Compound	Symmetry	Method	Remark	Result
tetragonal SrMgAg₂Al	I4̄m2	DFT-r2SCAN	-	C11 60.8 GPa; C12 47.3 GPa; C13 46.8 GPa; C33 73.2 GPa; C44 23.9 GPa; C66 16.0 GPa
hexagonal Cs₃Y₂I₉	P6₃/mmc	r²SCAN+rVV10	elastically unstable	C11 24.4 GPa; C12 8.9 GPa; C13 5.8 GPa; C33 22.5 GPa; C44 -1.9 GPa
Ni4Ge3Si	Pm	DFT-r2SCAN	-	C44 86.2 GPa; C55 122 GPa; C66 121 GPa; C15 4.4 GPa; C25 -0.4 GPa; C35 -6.8 GPa
orthorhombic MoPt₂	Immm	DFT-r2SCAN	-	C11 506 GPa; C12 237 GPa; C13 134 GPa; C22 447 GPa; C23 225 GPa; C33 526 GPa
tetragonal Hf₃Fe₂Ni	P4/mmm	DFT-r2SCAN	-	C11 271 GPa; C12 97.4 GPa; C13 95.6 GPa; C33 265 GPa; C44 56.8 GPa; C66 57.3 GPa
orthorhombic Ce₂Co₃Ge₅	Ibam	DFT-r2SCAN	-	C44 84.1 GPa; C55 63.9 GPa; C66 85.0 GPa
rhombohedral BaMg₃(CO₃)₄	R32	DFT-r2SCAN	-	C11 196 GPa; C12 89.1 GPa; C13 63.3 GPa; C33 111 GPa; C44 37.9 GPa; C14 16.3 GPa
rhombohedral BaMn₂(PO₄)₂	R3̄	r²SCAN+U	-	C11 178 GPa; C12 73.0 GPa; C13 42.4 GPa; C33 67.6 GPa; C44 39.3 GPa; C14 -7.6 GPa
Sr6Sn2NS	Fm-3m	r²SCAN+rVV10	-	C11 84.8 GPa; C12 20.5 GPa; C44 24.5 GPa
monoclinic RhSi₃P₃	P2₁	DFT-r2SCAN	-	C44 78.3 GPa; C55 97.4 GPa; C66 63.7 GPa; C15 -2.3 GPa; C25 -2.6 GPa; C35 -1.0 GPa
orthorhombic ScAg₅Zn₆	Immm	DFT-r2SCAN	-	C44 56.3 GPa; C55 25.6 GPa; C66 44.0 GPa
monoclinic C₁₆H₁₃ClOS	Cc	r²SCAN+rVV10	-	C44 5.8 GPa; C55 2.6 GPa; C66 2.2 GPa; C15 -1.0 GPa; C25 0.0 GPa; C35 -0.4 GPa
orthorhombic NbPdPt	Cmcm	DFT-r2SCAN	-	C11 388 GPa; C12 164 GPa; C13 143 GPa; C22 394 GPa; C23 160 GPa; C33 420 GPa
tetragonal ordered TiPtCuIn₀.₅Al₀.₅	P4̄m2	DFT-r2SCAN	-	C11 264 GPa; C12 81.2 GPa; C13 160 GPa; C33 189 GPa; C44 90.7 GPa; C66 15.3 GPa
Ag2In2TeSe3	C2	r²SCAN+rVV10	-	C46 -0.8 GPa
La4BiAsTe2	P2/m	r²SCAN+rVV10	-	C11 100 GPa; C12 30.9 GPa; C13 47.6 GPa; C22 103 GPa; C23 47.8 GPa; C33 87.3 GPa
tetragonal Zr₂ZnGa	P4/mmm	DFT-r2SCAN	-	C11 160 GPa; C12 72.9 GPa; C13 95.6 GPa; C33 153 GPa; C44 87.2 GPa; C66 0.8 GPa
monoclinic HfZrO	P2₁/c	DFT-r2SCAN	-	C11 315 GPa; C12 108 GPa; C13 111 GPa; C22 321 GPa; C23 107 GPa; C33 307 GPa
cubic TlBa₂SbO₆	Fm3̄m	DFT-r2SCAN	-	C11 217 GPa; C12 92.5 GPa; C44 68.7 GPa
monoclinic Ca₄SmO(BO₃)₃ (SmCOB)	Cm	DFT-r2SCAN	-	C46 0.1 GPa
tetragonal SrAu₂F₈	I4̄	DFT-r2SCAN	-	C16 -6.9 GPa
orthorhombic SrZn(AsO₄)(OH)	P2₁2₁2₁	DFT-r2SCAN	-	C11 153 GPa; C12 46.0 GPa; C13 55.8 GPa; C22 98.7 GPa; C23 43.7 GPa; C33 179 GPa
hexagonal Zr₄GaC₂Bi	P6̄m2	DFT-r2SCAN	-	C11 243 GPa; C12 82.6 GPa; C13 74.4 GPa; C33 227 GPa; C44 82.1 GPa
orthorhombic Ga₅As₃Se₃	Pmm2	r²SCAN+rVV10	-	C11 121 GPa; C12 13.9 GPa; C13 35.4 GPa; C22 116 GPa; C23 35.8 GPa; C33 82.4 GPa
orthorhombic Nb₃GeN	Cmcm	DFT-r2SCAN	-	C11 333 GPa; C12 155 GPa; C13 176 GPa; C22 308 GPa; C23 164 GPa; C33 422 GPa
Cr3B7O13Cl	F-43c	r²SCAN+U	-	C11 347 GPa; C12 83.1 GPa; C44 86.6 GPa
tetragonal CrSnGeO₆	P4₂nm	r²SCAN+U and HSE06	-	C11 312 GPa; C12 200 GPa; C13 167 GPa; C33 480 GPa; C44 36.6 GPa; C66 231 GPa
monoclinic Sc₅PS₅	C2/m	DFT-r2SCAN	-	C44 47.2 GPa; C55 71.7 GPa; C66 49.0 GPa; C15 -15.5 GPa; C25 2.1 GPa; C35 18.0 GPa
tetragonal TaNb₂Zn	P4mm	DFT-r2SCAN	-	C11 226 GPa; C12 171 GPa; C13 119 GPa; C33 248 GPa; C44 52.9 GPa; C66 72.7 GPa
NaCl·2H2O	P21/c	r²SCAN+rVV10	-	C44 9.8 GPa; C55 6.8 GPa; C66 6.6 GPa; C15 1.4 GPa; C25 3.2 GPa; C35 -0.3 GPa
SbTe3	P4/mmm	r²SCAN+rVV10	-	C11 71.8 GPa; C12 69.1 GPa; C13 31.4 GPa; C33 113 GPa; C44 3.4 GPa; C66 40.4 GPa
monoclinic Y₅PS₅	C2/m	DFT-r2SCAN	-	C44 34.9 GPa; C55 63.0 GPa; C66 37.3 GPa; C15 -17.4 GPa; C25 2.0 GPa; C35 20.3 GPa